Calculated properties

rhombohedral Cs2Na2Tc2O3(PO4)2 (space group R32, rhombohedral) by HSE → calculated energy gap 2.99 eV